Calculated properties

Crystal & Space group & Theory & ρ × λ (worst axis) [×10⁻¹⁶ Ω m²] \\
\hline
La2Pt4CuZn3 & P-4m2 & DFT-r2SCAN & 24.0 \\